formula & space group & method & result \\
\hline
Nb4SnC2Te & P-6m2 & DFT-r2SCAN & interband ε2 (3 eV) 12; interband ε2 (5 eV) 11 \\
Ca2RuIr3Ga4 & P-4m2 & DFT-r2SCAN & interband ε2 (3 eV) 11; interband ε2 (5 eV) 4.7 \\
β-V$_3$S & - & DFT-r2SCAN & interband ε2 (0.5 eV) 110; interband ε2 (0.75 eV) 76; interband ε2 (1 eV) 53; interband ε2 (1.25 eV) 42; interband ε2 (1.5 eV) 36; interband ε2 (2 eV) 30 \\
YMg2Pt & Cmcm & DFT-r2SCAN & interband ε2 (0.5 eV) 79; interband ε2 (0.75 eV) 51; interband ε2 (1 eV) 33; interband ε2 (1.25 eV) 23; interband ε2 (1.5 eV) 21; interband ε2 (2 eV) 17 \\
NiIrPt2 & Cmmm & DFT-r2SCAN & interband ε2 (3 eV) 13; interband ε2 (5 eV) 5.8 \\
Ba$_2$Pd$_5$Sn$_4$ & Fmmm & DFT-r2SCAN & interband ε2 (0.5 eV) 52; interband ε2 (0.75 eV) 36; interband ε2 (1 eV) 33; interband ε2 (1.25 eV) 19; interband ε2 (1.5 eV) 12; interband ε2 (2 eV) 11 \\
Pt$_2$AuGa$_4$ & C2/m & DFT-r2SCAN & interband ε2 (0.5 eV) 63; interband ε2 (0.75 eV) 43; interband ε2 (1 eV) 34; interband ε2 (1.25 eV) 23; interband ε2 (1.5 eV) 13; interband ε2 (2 eV) 8.9 \\
Ca6PdAg5 & Cmmm & DFT-r2SCAN & interband ε2 (3 eV) 4.2; interband ε2 (5 eV) 3.1 \\
Pd$_7$InSn$_2$ & I4/mmm & DFT-r2SCAN & interband ε2 (3 eV) 8.9; interband ε2 (5 eV) 5.0 \\
Ca$_2$LaRh & Cmcm & DFT-r2SCAN & interband ε2 (0.5 eV) 52; interband ε2 (0.75 eV) 35; interband ε2 (1 eV) 39; interband ε2 (1.25 eV) 29; interband ε2 (1.5 eV) 16; interband ε2 (2 eV) 15 \\
La$_6$InBi & P4/mmm & DFT-r2SCAN & interband ε2 (3 eV) 11; interband ε2 (5 eV) 7.0 \\
Sr3Au4Bi4 & Immm & r²SCAN+rVV10 & interband ε2 (0.5 eV) 22; interband ε2 (0.75 eV) 30; interband ε2 (1 eV) 24; interband ε2 (1.25 eV) 17; interband ε2 (1.5 eV) 16; interband ε2 (2 eV) 18 \\
La2PtCu & Amm2 & DFT-r2SCAN & interband ε2 (3 eV) 11; interband ε2 (5 eV) 7.1 \\
YRhInGa$_4$ & P4/mmm & DFT-r2SCAN & interband ε2 (0.5 eV) 40; interband ε2 (0.75 eV) 33; interband ε2 (1 eV) 27; interband ε2 (1.25 eV) 23; interband ε2 (1.5 eV) 22; interband ε2 (2 eV) 24 \\
CaLa$_3$Zn$_2$ & P4/mmm & DFT-r2SCAN & interband ε2 (3 eV) 6.5; interband ε2 (5 eV) 5.5 \\
Fe$_2$Ni & Immm & DFT-r2SCAN & interband ε2 (0.5 eV) 30; interband ε2 (0.75 eV) 22; interband ε2 (1 eV) 27; interband ε2 (1.25 eV) 20; interband ε2 (1.5 eV) 16; interband ε2 (2 eV) 22 \\
Sr$_4$S$_3$ & R$\bar{3}$m & r²SCAN+rVV10 & interband ε2 (3 eV) 0.30; interband ε2 (5 eV) 4.0 \\
Nd$_6$Pd$_{13}$Zn$_4$ & Im$\bar{3}$m & DFT-r2SCAN & interband ε2 (0.5 eV) 48; interband ε2 (0.75 eV) 52; interband ε2 (1 eV) 37; interband ε2 (1.25 eV) 30; interband ε2 (1.5 eV) 24; interband ε2 (2 eV) 16 \\
Ru$_4$PdGa$_5$ & P4/mmm & DFT-r2SCAN & interband ε2 (0.5 eV) 50; interband ε2 (0.75 eV) 23; interband ε2 (1 eV) 18; interband ε2 (1.25 eV) 11; interband ε2 (1.5 eV) 8.2; interband ε2 (2 eV) 9.0 \\
PdPt15Cu4 & P4/mmm & DFT-r2SCAN & interband ε2 (0.5 eV) 152; interband ε2 (0.75 eV) 100; interband ε2 (1 eV) 57; interband ε2 (1.25 eV) 36; interband ε2 (1.5 eV) 29; interband ε2 (2 eV) 21 \\
YNb6Sn6 & Immm & DFT-r2SCAN & interband ε2 (0.5 eV) 59; interband ε2 (0.75 eV) 51; interband ε2 (1 eV) 43; interband ε2 (1.25 eV) 32; interband ε2 (1.5 eV) 27; interband ε2 (2 eV) 19 \\
Pd$_7$Sb$_3$ & C2/m & DFT-r2SCAN & interband ε2 (3 eV) 9.7; interband ε2 (5 eV) 7.7 \\
BaMgAu$_4$In$_2$ & R$\bar{3}$m & DFT-r2SCAN & interband ε2 (3 eV) 7.3; interband ε2 (5 eV) 4.0 \\
Zr$_3$NiPt$_2$Zn$_3$ & P$\bar{6}$2m & DFT-r2SCAN & interband ε2 (0.5 eV) 100; interband ε2 (0.75 eV) 49; interband ε2 (1 eV) 27; interband ε2 (1.25 eV) 21; interband ε2 (1.5 eV) 23; interband ε2 (2 eV) 27 \\